Simulation summary

At the r²SCAN+rVV10 level, TeSe in No. 19 shows a mean Bader charge (Te) of 0.35 e and a mean Bader charge (Se) of -0.35 e.